First-principles data

GeSc₂Te₄ (Cccm) / PBEsol / cell volume (28 atoms): 785.8 Å³ / volume per atom: 28.06 Å³